UMn2BiN (P21/m) was studied in r2SCAN+rVV10, where its density equals 10.09 g/cm³, its energy above competing phases equals 79 meV/atom, its cohesive energy equals 4.69 eV/atom and its states at Fermi level equals 0.75 per eV per atom.
Within r2SCAN+rVV10, cubic Cs2Sn2O3 (Pm-3m, No. 221) is found to have a density of 5.11 g/cm³, an energy above competing phases of 29 meV/atom and a cohesive energy of 4.03 eV/atom. As measured, Cs2Sn2O3 (orthorhombic, Pnma) has a density of 4.84 g/cm³.